Simulation summary

* KNaVSe3 [No. 15]: r2SCAN+rVV10 E above hull 53 meV per atom, cohesive energy of the solid 3.64 eV per atom, density 3.60 g/cm3
* gallium monoselenide [No. 12]: r2SCAN+rVV10 E above hull 78 meV per atom, cohesive energy of the solid 3.47 eV per atom, density 4.94 g/cm3 [measured: GaSe (phase not stated): density 5.03 g/cm³ (298 K)]
* CmCd3P3 [No. 194]: DFT (r2SCAN) E above hull 0.0 meV per atom, cohesive energy of the solid 3.04 eV per atom, density 6.81 g/cm3, total moment μ_tot 0.00 μB per formula unit, E_form (SOC) -0.585 eV per atom
* Fr2PdH6 [No. 225]: DFT (r2SCAN) E above hull 0.0 meV per atom, density 4.80 g/cm3, E_form (SOC) -0.254 eV per atom
* AlH2Cl3 [No. 63]: r2SCAN+rVV10 E above hull 54 meV per atom, cohesive energy of the solid 3.24 eV per atom, density 1.90 g/cm3
* TlH3F4 [R-3c]: DFT (r2SCAN) E above hull 0.0 meV per atom, cohesive energy of the solid 3.35 eV per atom, density 4.54 g/cm3, E_form (SOC) -1.744 eV per atom
* Na2Ti3Cl8 [No. 12]: r2SCAN+U E above hull 3 meV per atom, density 2.46 g/cm3
* Cs2NaLi3Sb2 [No. 6]: r2SCAN+rVV10 E above hull 22 meV per atom, cohesive energy of the solid 2.29 eV per atom, density 3.49 g/cm3, E_form (SOC) -0.648 eV per atom
* AgCd3Cl8 [C2/m]: r2SCAN+rVV10 E above hull 18 meV per atom, cohesive energy of the solid 2.67 eV per atom, density 4.15 g/cm3
* Na2BiSbSe4 [No. 119]: r2SCAN+rVV10 E above hull 36 meV per atom, cohesive energy of the solid 3.07 eV per atom, density 5.69 g/cm3, E_form (SOC) -0.733 eV per atom
* Na3Dy2YTe6 [No. 12]: r2SCAN+rVV10 (remark: 4f levels left out) E above hull 0.0 meV per atom, density 5.58 g/cm3, E_form (SOC) -1.558 eV per atom
* CsAcHgS3 [No. 11]: r2SCAN+rVV10 E above hull 73 meV per atom, cohesive energy of the solid 3.93 eV per atom, density 5.40 g/cm3, E_form (SOC) -1.503 eV per atom
* AgMg2AlS4 [No. 121]: DFT (r2SCAN) E above hull 9 meV per atom, cohesive energy of the solid 4.00 eV per atom, density 2.94 g/cm3
* CaCo12O19 [No. 194]: r2SCAN+U E above hull 42 meV per atom, density 5.88 g/cm3
* PbCuPdF6 [No. 5]: r2SCAN+U E above hull 80 meV per atom, density 5.73 g/cm3, E_form (SOC) -1.846 eV per atom
* NaInNpCl6 [P-31c]: r2SCAN+U E above hull 120 meV per atom, density 3.37 g/cm3
* Rb3ThNp3Se8 [No. 12]: r2SCAN+rVV10 E above hull 51 meV per atom, cohesive energy of the solid 4.81 eV per atom, density 5.85 g/cm3, E_form (SOC) -1.752 eV per atom
* LiMnF4·H2O [No. 62]: r2SCAN+U E above hull 0.0 meV per atom, density 2.93 g/cm3
* NaLiTb2Se4 [Imma]: DFT (r2SCAN) (remark: 4f levels left out) E above hull 8 meV per atom, density 5.60 g/cm3
* Lu2Ti2O7 [P21]: DFT (r2SCAN) E above hull 0.0 meV per atom, cohesive energy of the solid 7.06 eV per atom, density 7.43 g/cm3 [measured: Lu2Ti2O7 (Fd-3m): density 7290 kg/m³]
* C8H5F [No. 4]: r2SCAN+rVV10 E above hull 354 meV per atom, cohesive energy of the solid 5.28 eV per atom, density 1.40 g/cm3
* BaGaAlTe4 [P4/nbm]: r2SCAN+rVV10 E above hull 0.0 meV per atom, cohesive energy of the solid 3.71 eV per atom, density 5.08 g/cm3, E_form (SOC) -0.989 eV per atom
* Na2BaMnF6 [No. 146]: r2SCAN+U E above hull 61 meV per atom, density 3.90 g/cm3
* Cs3EuSb2O6 [No. 164]: DFT (r2SCAN) E above hull 0.0 meV per atom, cohesive energy of the solid 4.18 eV per atom, density 5.40 g/cm3, E_form (SOC) -1.989 eV per atom